Calculations on HfSiO₄ [I4₁md, no. 109] with MACE-MPA-0 (machine-learned potential) yield a volume of the conventional unit cell of 247.2 Å³, a number of formula units Z of 4 and a volume per atom of 10.30 Å³.

With HSE06, we obtain for UNiCu4 [F-43m] a volume of the unit cell of 326.8 Å³, a number of atoms in the cell of 24 and a volume per atom of 13.62 Å³.

With r2SCAN+rVV10, we obtain for La₂IrAs₂ [P6₃/mmc, no. 194] a conventional cell volume (Z = 2) of 248.8 Å³ and a volume per atom of 24.88 Å³.

With PBEsol, we obtain for Ti4Al3Si5 [Cm] a unit-cell volume (24 atoms) of 349.6 Å³ and a volume per atom of 14.57 Å³.

Calculations on cubic Rb₂GeF₆ with r2SCAN yield a conventional cell volume (Z = 4) of 616.0 Å³.

With PET-OMAD-S+D3(BJ) (machine-learned potential), we obtain for CaMgS₂ [R3̄m, no. 166] a unit cell volume (hexagonal axes, 12 atoms) of 227.7 Å³.

With PBE+U, we obtain for LiCrSiO₄ [Pnma, no. 62] a unit cell volume of 280.3 Å³ and a number of formula units Z of 4.

Calculations on ordered Ge₀.₂₅Si₀.₇₅O₂ [C2/m, no. 12] with PBEsol yield a cell volume (24 atoms) of 199.7 Å³.

Calculations on WRu3 [P-6m2] with r2SCAN+rVV10 yield a conventional cell volume of 56.08 Å³, a number of atoms in the cell of 4 and a volume per atom of 14.02 Å³.

With r2SCAN, we obtain for Ti2Ta2C3 [C2/m] a cell volume V of 168.6 Å³ and a number of formula units Z of 2.

With vdW-DF-cx, we obtain for Na₂PdSe₂ [Cmc2₁, no. 36] a conventional cell volume of 450.6 Å³, a number of formula units Z of 4 and a volume per atom of 22.53 Å³.

With PET-MAD-S 1.6 (machine-learned potential), we obtain for InGaS₂ [I222, no. 23] a volume of the conventional unit cell of 374.0 Å³, a number of formula units Z of 4 and a volume per atom of 23.37 Å³.